DFT results

At the PBEsol level, Co2TaSi2 in I4/mmm shows a conventional cell volume of 124.0 Å³, a number of formula units Z of 2 and a volume per atom of 12.40 Å³.
At the PBE level, Cu4InGa3O8 in P-3m1 shows a cell volume of 192.6 Å³ and a number of formula units Z of 1.
At the mBEEF level, Ti2W2Ru in I4/mmm, tetragonal shows a unit cell volume of 150.0 Å³ and a number of atoms in the cell of 10.
At the r2SCAN level, Ag4Zn2Ga5 in C2/m, monoclinic shows a cell volume V of 366.7 Å³ and a number of atoms in the cell of 22.
At the PBEsol level, GaAl5 in P-6m2, hexagonal shows a unit cell volume (6 atoms) of 98.99 Å³.
At the r2SCAN level, Li3Zn2Sn4 in P63/mmc shows a cell volume (18 atoms) of 389.7 Å³.
According to Stillinger-Weber (force field), HgZnS2 in Pmc2_1, orthorhombic has a cell volume of 178.4 Å³ and a number of formula units Z of 2.
At the PBEsol level, Ta4Co6RuCu in Cm, monoclinic shows a cell volume V (Z = 2) of 305.4 Å³ and a volume per atom of 12.73 Å³.